DFT (r2SCAN) gives Cs₄NaAg₃F₁₂ (space group I4/mmm, tetragonal) an electron eff. mass (ab plane) of 5.3 m0 and an electron effective mass along c of 0.60 m0.
DFT (r2SCAN) predicts that AgMgIrF₆ (space group P3̄1c, trigonal) has an electron eff. mass (ab plane) of 0.63 m0 and an electron effective mass along c of 0.61 m0.
DFT (r2SCAN) predicts that Ag₂Zn₂TeO₆ (space group C2/m, monoclinic) has an electron m* at 16° relative to [101] of 0.40 m0, an electron m* (∥ b) of 0.46 m0 and an effective mass m_n* for electrons 21° away from the a axis of 0.54 m0.
r²SCAN+rVV10 predicts that LiPd(IO₃)₄ (space group P1̄, triclinic) has an electron m* at 23° relative to [110] of 2.6 m0, an electron m* at 24° relative to [11̄1] of 4.3 m0 and an electron m* at 19° relative to [101̄] of 10 m0.
r²SCAN+rVV10 predicts that Ba3GaSb3 (space group Cmce) has an electron effective mass along c of 0.42 m0, a m_e*[100] of 0.53 m0 and an electron m* (∥ b) of 0.67 m0.